Simulation summary

B2 nickel monoaluminide; OFR2; unit cell volume: 23.36 Å³; number of formula units Z: 1
Sr<sub>3</sub>MnGe<sub>4</sub>As<sub>2</sub> (space group P-3m1, No. 164); r2SCAN; unit cell volume (Z = 2): 525.6 Å³
GaAl<sub>2</sub>Sb<sub>3</sub> (space group P3m1, No. 156); PET-OMat-S (machine-learned potential); volume of the conventional unit cell: 362.1 Å³; number of formula units Z: 2
TaNbN (space group P3m1, No. 156); PBEsol; volume of the unit cell: 39.95 Å³; number of atoms in the cell: 3
Au<sub>2</sub>ZnSiS<sub>4</sub> (space group I-42m, No. 121); vdW-DF2; cell volume V (16 atoms): 367.6 Å³; volume per atom: 22.97 Å³
PtNi<sub>4</sub>Al<sub>5</sub> (space group P4/m, No. 83); PBEsol; volume of the unit cell (Z = 1): 122.5 Å³
MnIrCoAl (space group P4/nmm, No. 129); r2SCAN; unit cell volume (8 atoms): 103.2 Å³; volume per atom: 12.90 Å³
Ti<sub>2</sub>MoRu<sub>3</sub>Si<sub>3</sub> (space group Amm2, No. 38); PET-OMAD-S (machine-learned potential); volume of the unit cell (Z = 2): 250.7 Å³; volume per atom: 13.93 Å³
LaCaCu<sub>2</sub>Ga<sub>2</sub> (space group P-3m1, No. 164); PET-OMAD-S (machine-learned potential) (remark: doubtful: it relaxed to a cell whose proportions differ from the given one's by over 8%); unit cell volume: 121.8 Å³; number of formula units Z: 1
CuSiAsTe (space group R3m, No. 160); r2SCAN; unit-cell volume (hexagonal axes, 12 atoms): 281.1 Å³
CaLaNi<sub>2</sub>Al<sub>4</sub> (space group Amm2, No. 38); r2SCAN; volume of the conventional unit cell (Z = 2): 309.4 Å³
β-Zr<sub>2</sub>N<sub>2</sub>S; LDA; unit-cell volume (10 atoms): 139.4 Å³; volume per atom: 13.94 Å³